DFT results

PBEsol gives L12 AuPd3 [No. 221] a softest optical mode frequency at q = 0 (negative if unstable) of 129.4 1/cm.
PBEsol predicts that Sn4MgSe2Te3 [R3m] has a softest optical mode frequency at q = 0 (negative if unstable) of 38.45 1/cm.
GFN1-xTB (tight binding) predicts that Ga5N4Sb [No. 119] has a softest optical mode frequency at q = 0 (negative if unstable) of 18.78 1/cm.
r²SCAN predicts that MgHg4S5 [No. 119] has a softest optical mode frequency at q = 0 (negative if unstable) of 18.29 1/cm, an average lattice thermal conductivity at 300 K of 1.057 W/m-K, a κ_ph(300 K) perpendicular to the c axis of 1.264 W/m-K and a lattice thermal conductivity (κ_xx + κ_yy + κ_zz)/3 at 300 K with one isotope per element of 1.068 W/m-K.
PBEsol predicts that KGeP [P3m1] (remark: doubtful: two programs disagree under PBEsol) has a softest optical mode frequency at q = 0 (negative if unstable) of 98.20 1/cm.
PBEsol gives MgBi2O6 [No. 162] a softest optical mode frequency at q = 0 (negative if unstable) of 47.69 1/cm.
SevenNet-l3i5 (machine-learned potential) predicts that CsNbO3 [No. 160] has a softest optical mode frequency at q = 0 (negative if unstable) of 141.5 1/cm.
Stillinger-Weber (force field) gives ZnHgTe2 [No. 156] (biaxially strained by -3% in the (11-20) plane) a softest optical mode frequency at q = 0 (negative if unstable) of 29.70 1/cm.
r²SCAN predicts that Zn2Sn2Bi3As [No. 5] has a softest optical mode frequency at q = 0 (negative if unstable) of 36.37 1/cm.
PBEsol predicts that B19′ NiTi (remark: doubtful: it relaxed to a cell whose proportions differ from the given one's by over 8%) has a softest optical mode frequency at q = 0 (negative if unstable) of 155.4 1/cm.
rVV10 gives Ti2S2SeTe [P3m1] a softest optical mode frequency at q = 0 (negative if unstable) of 31.17 1/cm.
WC gives a freestanding sheet of NbS2 (-1% in-plane uniaxial strain perpendicular to the shortest lattice vector) a softest optical mode frequency at q = 0 (negative if unstable) of 219.4 1/cm.
MACE-MPA-0 (machine-learned potential) gives In3SbSe2 [No. 139] a softest optical mode frequency at q = 0 (negative if unstable) of 20.50 1/cm.
HSE06 predicts that Sr2SiF8 [No. 12] (+3% axial strain along [001] at fixed cross-section) has a softest optical mode frequency at q = 0 (negative if unstable) of 82.69 1/cm.
r²SCAN gives TaW4 [I4/m] a softest optical mode frequency at q = 0 (negative if unstable) of 149.1 1/cm.
PET-OMat-S (machine-learned potential) predicts that LaSc2Ga2 [No. 139] has a softest optical mode frequency at q = 0 (negative if unstable) of 108.2 1/cm.
r²SCAN predicts that Sc2S3 [No. 12] has a softest optical mode frequency at q = 0 (negative if unstable) of 128.6 1/cm.
PBEsol predicts that Hf2TiZr6Ag3 [No. 65] (biaxially strained by +3% in the (001) plane) has a softest optical mode frequency at q = 0 (negative if unstable) of 74.11 1/cm.
PET-OMAD-S (machine-learned potential) gives ZrAl2Ga [No. 123] a softest optical mode frequency at q = 0 (negative if unstable) of 130.2 1/cm.
r²SCAN gives Ba4SeTe3 [No. 47] (-2.4% equibiaxial strain in (001), other strain components zero) a softest optical mode frequency at q = 0 (negative if unstable) of 40.36 1/cm, a mean high-frequency relative permittivity of 5.357 and a n_∞ (orientational average) of 2.314.
HSE06 predicts that La2PtS [R-3m] has a softest optical mode frequency at q = 0 (negative if unstable) of 63.79 1/cm.
PBEsol gives Sc4InAl [No. 187] a softest optical mode frequency at q = 0 (negative if unstable) of 76.90 1/cm, a basal-plane ρ_e-ph at 300 K of 112.5 μΩ·cm, a c-axis electron-phonon resistivity at 300 K of 46.63 μΩ·cm, an electron-phonon interaction constant lambda of 0.472 and an electronic mean free path ℓ at 300 K of 2.006 nm.
r²SCAN predicts that GaAsO4 [No. 216] has a softest optical mode frequency at q = 0 (negative if unstable) of -145.8 1/cm, a mean high-frequency relative permittivity of 2.217, a n_∞ (orientational average) of 1.489 and a birefringence (n_e − n_o) of 0.000.
PBEsol predicts that Pb3Nb2O8 [No. 166] has a softest optical mode frequency at q = 0 (negative if unstable) of -48.81 1/cm, a mean high-frequency relative permittivity of 5.531, a n_∞ (orientational average) of 2.352 and a birefringence (n_e − n_o) of 0.064.